Crystal  Space group  Theory  Result
CoInSn3  C2/m  r2SCAN  average atomic basin volume of cobalt from Bader analysis 15.1 Å3; average atomic basin volume of indium from Bader analysis 22.3 Å3; average atomic basin volume of tin from Bader analysis 24.7 Å3
orthorhombic K2AgZnBr5  Cmc21  r²SCAN+rVV10  average atomic basin volume of potassium from Bader analysis 20.9 Å3; average atomic basin volume of silver from Bader analysis 21.3 Å3; average atomic basin volume of zinc from Bader analysis 13.5 Å3; average atomic basin volume of bromine from Bader analysis 36.9 Å3
orthorhombic GaAlS3  Pnma  r2SCAN  average atomic basin volume of gallium from Bader analysis 12.4 Å3; average atomic basin volume of aluminum from Bader analysis 4.7 Å3; average atomic basin volume of sulfur from Bader analysis 28.6 Å3
orthorhombic La3PtBi  Cmcm  r²SCAN+rVV10  average atomic basin volume of lanthanum from Bader analysis 26.5 Å3; average atomic basin volume of platinum from Bader analysis 34.5 Å3; average atomic basin volume of bismuth from Bader analysis 43.5 Å3
trigonal Ca2RuGa6  P-3m1  r2SCAN  average atomic basin volume of calcium from Bader analysis 13.6 Å3; average atomic basin volume of ruthenium from Bader analysis 22.8 Å3; average atomic basin volume of gallium from Bader analysis 19.6 Å3
cubic Nb3Ga2C  P4132  r2SCAN  average atomic basin volume of niobium from Bader analysis 14.5 Å3; average atomic basin volume of gallium from Bader analysis 16.6 Å3; average atomic basin volume of carbon from Bader analysis 11.2 Å3
monoclinic Tl2PuSnSe4  P2/m  r²SCAN+rVV10  average atomic basin volume of thallium from Bader analysis 30.7 Å3; average atomic basin volume of plutonium from Bader analysis 20.9 Å3; average atomic basin volume of tin from Bader analysis 22.4 Å3; average atomic basin volume of selenium from Bader analysis 31.9 Å3
monoclinic SrAl2Si2O8  P21/c  r2SCAN  average atomic basin volume of strontium from Bader analysis 17.9 Å3; average atomic basin volume of aluminum from Bader analysis 3.5 Å3; average atomic basin volume of silicon from Bader analysis 2.8 Å3; average atomic basin volume of oxygen from Bader analysis 17.9 Å3
Ba2Au3In4Bi  P-4m2  r2SCAN  average atomic basin volume of barium from Bader analysis 28.4 Å3; average atomic basin volume of gold from Bader analysis 30.7 Å3; average atomic basin volume of indium from Bader analysis 24.2 Å3; average atomic basin volume of bismuth from Bader analysis 32.5 Å3
monoclinic Na3AcPu2S6  C2/m  r2SCAN  average atomic basin volume of sodium from Bader analysis 9.8 Å3; average atomic basin volume of actinium from Bader analysis 24.4 Å3; average atomic basin volume of plutonium from Bader analysis 20.8 Å3; average atomic basin volume of sulfur from Bader analysis 34.3 Å3
monoclinic CsSrPS4  P21/m  r²SCAN+rVV10  average atomic basin volume of cesium from Bader analysis 37.8 Å3; average atomic basin volume of strontium from Bader analysis 18.7 Å3; average atomic basin volume of phosphorus from Bader analysis 9.8 Å3; average atomic basin volume of sulfur from Bader analysis 31.9 Å3
Y3PtGa3Sn2  P-62m  r2SCAN  average atomic basin volume of yttrium from Bader analysis 16.7 Å3; average atomic basin volume of platinum from Bader analysis 25.7 Å3; average atomic basin volume of gallium from Bader analysis 19.4 Å3; average atomic basin volume of tin from Bader analysis 32.7 Å3
trigonal V4Al2CN  P-3m1  r2SCAN  average atomic basin volume of vanadium from Bader analysis 10.3 Å3; average atomic basin volume of aluminum from Bader analysis 16.1 Å3; average atomic basin volume of carbon from Bader analysis 10.2 Å3; average atomic basin volume of nitrogen from Bader analysis 9.5 Å3
triclinic RbK2TiCl6  P1  r²SCAN+U+rVV10  average atomic basin volume of rubidium from Bader analysis 27.2 Å3; average atomic basin volume of potassium from Bader analysis 22.2 Å3; average atomic basin volume of titanium from Bader analysis 9.6 Å3; average atomic basin volume of chlorine from Bader analysis 35.5 Å3
rhombohedral RbK2UCl6  R3  r²SCAN+U  average atomic basin volume of rubidium from Bader analysis 28.8 Å3; average atomic basin volume of potassium from Bader analysis 22.0 Å3; average atomic basin volume of uranium from Bader analysis 22.2 Å3; average atomic basin volume of chlorine from Bader analysis 38.2 Å3
rhombohedral SrCaAsBr  R3m  r²SCAN+rVV10  average atomic basin volume of strontium from Bader analysis 20.3 Å3; average atomic basin volume of calcium from Bader analysis 15.2 Å3; average atomic basin volume of arsenic from Bader analysis 43.6 Å3; average atomic basin volume of bromine from Bader analysis 41.5 Å3
UAuGa  P63/mmc  r2SCAN  average atomic basin volume of uranium from Bader analysis 20.3 Å3; average atomic basin volume of gold from Bader analysis 22.9 Å3; average atomic basin volume of gallium from Bader analysis 16.0 Å3
C17H16ClNO  P21  r²SCAN+rVV10  average atomic basin volume of carbon from Bader analysis 10.4 Å3; average atomic basin volume of hydrogen from Bader analysis 6.4 Å3; average atomic basin volume of oxygen from Bader analysis 17.5 Å3; average atomic basin volume of nitrogen from Bader analysis 13.1 Å3; average atomic basin volume of chlorine from Bader analysis 30.8 Å3
MnSbTe  P3m1  r²SCAN+rVV10  average atomic basin volume of manganese from Bader analysis 13.2 Å3; average atomic basin volume of antimony from Bader analysis 30.2 Å3; average atomic basin volume of tellurium from Bader analysis 31.8 Å3
CuCr4RhSe8  F-43m  r2SCAN  average atomic basin volume of copper from Bader analysis 15.0 Å3; average atomic basin volume of chromium from Bader analysis 10.7 Å3; average atomic basin volume of rhodium from Bader analysis 20.8 Å3; average atomic basin volume of selenium from Bader analysis 25.6 Å3
Hf5Si4  P41212  r2SCAN  average atomic basin volume of hafnium from Bader analysis 14.8 Å3; average atomic basin volume of silicon from Bader analysis 21.2 Å3
triclinic C12H10Cl2N2O4Pd  P-1  r²SCAN+rVV10  average atomic basin volume of nitrogen from Bader analysis 11.5 Å3; average atomic basin volume of hydrogen from Bader analysis 4.7 Å3; average atomic basin volume of palladium from Bader analysis 16.9 Å3; average atomic basin volume of carbon from Bader analysis 9.3 Å3; average atomic basin volume of oxygen from Bader analysis 17.3 Å3; average atomic basin volume of chlorine from Bader analysis 28.8 Å3
V2B3  Cmcm  r2SCAN  average atomic basin volume of vanadium from Bader analysis 8.4 Å3; average atomic basin volume of boron from Bader analysis 8.1 Å3
rhombohedral Y3Fe7Si2  R-3m  r2SCAN  average atomic basin volume of yttrium from Bader analysis 14.9 Å3; average atomic basin volume of iron from Bader analysis 15.7 Å3; average atomic basin volume of silicon from Bader analysis 15.8 Å3